First-principles data

Q: What does r²SCAN, harmonic give for Zr6C5 (C2/m) (element: C)?
A: The first phonon band gap edge ratio from r2SCAN (upper/lower, 1 when there is no gap) is 1.45, the r2SCAN zero-point vibrational energy is 65.3 meV per atom, the phonon entropy at 298 K calculated with r2SCAN is 200 J/(mol K), the mean vibration frequency of carbon atoms with the r²SCAN meta-GGA is 520 1/cm, the C-sublattice mean force constant at the r2SCAN level is 195 N/m and the r2SCAN rms vibrational amplitude of C per Cartesian direction at 0 K is 0.0531 angstrom.

Task: estimate the r²SCAN, harmonic result for Hf2IrN2 (I4/mmm).
Answer: first phonon band gap edge ratio from r2SCAN (upper/lower, 1 when there is no gap) 1.93, r2SCAN zero-point vibrational energy 56.0 meV per atom and phonon entropy at 298 K calculated with r2SCAN 128.0 J/(mol K)

Q: What does r²SCAN+rVV10, harmonic give for Li2SiSrTe4 (I-42m)?
A: The first phonon band gap edge ratio from r2SCAN (upper/lower, 1 when there is no gap) is 1.12, the r2SCAN zero-point vibrational energy is 30.7 meV per atom and the phonon entropy at 298 K calculated with r2SCAN is 307.2 J/(mol K).

Task: estimate the r²SCAN+rVV10, harmonic result for B6O11Sr2 (P2/c).
Answer: first phonon band gap edge ratio from r2SCAN (upper/lower, 1 when there is no gap) 1.17, r2SCAN zero-point vibrational energy 113.8 meV per atom and phonon entropy at 298 K calculated with r2SCAN 308 J/(mol K)

Task: estimate the r²SCAN, harmonic result for Pb2Tl (P-3m1).
Answer: first phonon band gap edge ratio from r2SCAN (upper/lower, 1 when there is no gap) 1, r2SCAN zero-point vibrational energy 8.2 meV per atom and phonon entropy at 298 K calculated with r2SCAN 195.3 J/(mol K)

Task: estimate the r²SCAN, harmonic result for Ti4ON (I41md).
Answer: first phonon band gap edge ratio from r2SCAN (upper/lower, 1 when there is no gap) 1.19, r2SCAN zero-point vibrational energy 63.2 meV per atom and phonon entropy at 298 K calculated with r2SCAN 110.4 J/(mol K)

Task: estimate the r²SCAN, harmonic result for Li2Mg2Hf3N6 (R-3m).
Answer: first phonon band gap edge ratio from r2SCAN (upper/lower, 1 when there is no gap) 1, r2SCAN zero-point vibrational energy 71.7 meV per atom and phonon entropy at 298 K calculated with r2SCAN 221 J/(mol K)

Q: What does r²SCAN, harmonic give for MnP-type PdGe (Pnma) (element: Pd)?
A: The first phonon band gap edge ratio from r2SCAN (upper/lower, 1 when there is no gap) is 1, the r2SCAN zero-point vibrational energy is 27.1 meV per atom, the phonon entropy at 298 K calculated with r2SCAN is 72.4 J/(mol K), the mean vibration frequency of palladium atoms with the r²SCAN meta-GGA is 129 1/cm, the Pd-sublattice mean force constant at the r2SCAN level is 118 N/m and the r2SCAN rms vibrational amplitude of Pd per Cartesian direction at 0 K is 0.0379 angstrom.

Task: estimate the r²SCAN, harmonic result for AlFeZr (Amm2).
Answer: first phonon band gap edge ratio from r2SCAN (upper/lower, 1 when there is no gap) 1.07, r2SCAN zero-point vibrational energy 39.3 meV per atom and phonon entropy at 298 K calculated with r2SCAN 82.8 J/(mol K)

Q: What does r²SCAN, harmonic give for AsCu3MoSe3 (R3m)?
A: The first phonon band gap edge ratio from r2SCAN (upper/lower, 1 when there is no gap) is 1.21, the r2SCAN zero-point vibrational energy is 31.4 meV per atom and the phonon entropy at 298 K calculated with r2SCAN is 273.6 J/(mol K).

Q: What does r²SCAN+rVV10, harmonic give for Al3BaCu2 (Cmcm)?
A: The first phonon band gap edge ratio from r2SCAN (upper/lower, 1 when there is no gap) is 1.02, the r2SCAN zero-point vibrational energy is 36.3 meV per atom and the phonon entropy at 298 K calculated with r2SCAN is 181.8 J/(mol K).

Q: What does r²SCAN+rVV10, harmonic give for Hg2Se3Zn (Cc)?
A: The first phonon band gap edge ratio from r2SCAN (upper/lower, 1 when there is no gap) is 1.05, the r2SCAN zero-point vibrational energy is 22.1 meV per atom and the phonon entropy at 298 K calculated with r2SCAN is 277.8 J/(mol K).

Q: What does r²SCAN, harmonic give for CuTe2Y (P2/m)?
A: The first phonon band gap edge ratio from r2SCAN (upper/lower, 1 when there is no gap) is 1, the r2SCAN zero-point vibrational energy is 20.8 meV per atom and the phonon entropy at 298 K calculated with r2SCAN is 172.0 J/(mol K).

Task: estimate the r²SCAN, harmonic result for B2KNaO10Te2 (Pna21).
Answer: first phonon band gap edge ratio from r2SCAN (upper/lower, 1 when there is no gap) 1.09, r2SCAN zero-point vibrational energy 86.7 meV per atom and phonon entropy at 298 K calculated with r2SCAN 254 J/(mol K)

Task: estimate the r²SCAN, harmonic result for AlO6Ti3 (P2/c).
Answer: first phonon band gap edge ratio from r2SCAN (upper/lower, 1 when there is no gap) 1, r2SCAN zero-point vibrational energy 73.7 meV per atom and phonon entropy at 298 K calculated with r2SCAN 147 J/(mol K)

Q: What does r²SCAN, harmonic give for B4DyFe (Cmmm)?
A: The first phonon band gap edge ratio from r2SCAN (upper/lower, 1 when there is no gap) is 1.17, the r2SCAN zero-point vibrational energy is 88.7 meV per atom and the phonon entropy at 298 K calculated with r2SCAN is 82.8 J/(mol K).